DFT results

Calculations on CaEuReH6 (space group F-43m) with DFT (r2SCAN) yield a unit-cell volume of 400.0 Å³, a number of atoms in the cell of 36 and a volume per atom of 11.11 Å³.